{"compound": "ordered ZnSn₀.₅Si₀.₅N₂", "space_group": "Pmn2₁", "method": "r2SCAN", "atomic volume [Å^3/atom]": 11.8}
{"compound": "MnAlCrO₄", "space_group": "Imma", "system": "T = 600 K", "method": "r2SCAN+U", "third- to second-order force ratio F_3/F_2 in percent at classical thermal displacements": 20, "% of heat-carrying phonon scattering from 4ph processes": 7, "Wigner coherence term as a percentage of total κ_L": 6}
{"compound": "KNaSmTaO₅", "space_group": "P4/nmm", "system": "Na_K", "method": "r2SCAN with HSE06 band edges", "photoluminescence linewidth at room temperature for recombination of a conduction-band electron with the defect in charge state +1 [eV]": 0.81}
{"compound": "GaSb3STe5", "space_group": "R3m", "system": "at 4 GPa", "method": "r2SCAN", "calculated band gap E_g [eV]": 0.00}